Simulation summary

Ti₆O (space group P3̄1c), aluminum dissolved at low concentration; DFT-r2SCAN (remark: it replaces Ti); heat of solution at saturation: 0.98 eV; change of volume: -1.3 Å³ per solute atom
Hf₃Te₂ (space group I4/mmm), aluminum dissolved at low concentration; r2SCAN+rVV10 (remark: it replaces Hf); heat of solution at saturation: 1.34 eV; change of volume: -4.6 Å³ per solute atom
Nb₃B₂ (space group P4/mbm), dilute O-on-B substitution (OB); DFT-r2SCAN; heat of solution at saturation: 2.49 eV; change of volume: 1.0 Å³ per solute atom
CaPdSi (space group P21/c), dilute C solute on Si's site; DFT-r2SCAN; heat of solution at saturation: 2.60 eV; change of volume: -3.7 Å³ per solute atom
IrSn₄ (space group P3₁21), bismuth dissolved at low concentration; DFT-r2SCAN (remark: it replaces Sn); heat of solution at saturation: 0.37 eV; change of volume: 4.6 Å³ per solute atom
Ta₅B₆ (space group Cmmm), bismuth dissolved at low concentration; DFT-r2SCAN (remark: it replaces Ta); heat of solution at saturation: 6.92 eV; change of volume: 8.4 Å³ per solute atom
Ir3Ge7 (space group Im-3m), dilute Ga solute; DFT-r2SCAN (remark: it replaces Ge); heat of solution at saturation: -0.08 eV; change of volume: -0.4 Å³ per solute atom
D019 Ni₃In, yttrium dissolved at low concentration; DFT-r2SCAN (remark: it replaces In); heat of solution at saturation: 0.95 eV; change of volume: 6.1 Å³ per solute atom